full-Heusler HoPd2Bi | DFT (r2SCAN) | formation energy per atom: -0.78 eV/atom